Simulation summary

Formula; Space group; Case; Theory; Remark; Result
zinc-blende gallium(III) arsenide; -; vacancy-assisted diffusion of substitutional beryllium on gallium sites, 4- charge state; CCSD(T) embedded in RPA+; "The guest and the vacancy have formal charges of one sign, so they may repel, and be kept together only by the definition; this method missed its lab check"; migration energy for three-dimensional diffusion 2.04 eV
corundum aluminium oxide; -; tantalum hopping between interstitial positions, 2+ charge state, unpaired electrons: 1; HSE06; -; [0 0 1] migration barrier 2.84 eV
MoS2; P63/mmc; O migration by the vacancy mechanism, bulk 2H, on S's site, paired with a vacancy of S, charge 0; r2SCAN; "At the highest saddle the closed shell isn't the lowest electronic state; If the spin changes on the way, to 2 unpaired electrons, the barrier in r2SCAN could be as low as 2.74 eV; If the spin changes on the way, to 2 unpaired electrons, the barrier in HSE06 could be as low as 2.54 eV"; "migration barrier within the (0 0 1) plane 2.96 eV; maximum E_saddle among steps that move the dopant 2.96 eV; Em (3D, upper bound) 5.79 eV"